Calculated properties

* Sc<sub>2</sub>CoCu<sub>2</sub> in I4/mmm: r²SCAN with spin–orbit coupling orbital magnetic moment of cobalt with spins along c 0.040 μ_B, scandium orbital moment m<sub>orb</sub> for S ∥ a -0.003 μ_B, cobalt orbital moment m<sub>orb</sub> for S ∥ a 0.041 μ_B
* CaSc<sub>2</sub>Co<sub>9</sub> in R-3m: r²SCAN with spin–orbit coupling calcium orbital moment m<sub>orb</sub> for S ∥ a -0.002 μ_B
* Mn3PdPt4 in Cmmm: r²SCAN with spin–orbit coupling orbital magnetic moment of palladium with spins along c 0.005 μ_B
* NiPdPtGa in F-43m: r²SCAN with spin–orbit coupling Pd orbital magnetic moment (spin quantization axis along [1 −1 1]) 0.011 μ_B, Pt orbital magnetic moment (spin quantization axis along [1 −1 1]) 0.027 μ_B, Pd orbital magnetic moment (spin quantization axis along [110]) 0.000 μ_B, Pt orbital magnetic moment (spin quantization axis along [110]) 0.012 μ_B